First-principles data

formula & symmetry & system & functional & hydrolysis reaction energy ΔE for AsH$_{3}$ generation [eV per H₂O] \\
\hline
As$_{3}$RbZn$_{4}$ & P6$_{3}$/mmc & anion: As & r2SCAN+rVV10 & -0.34 \\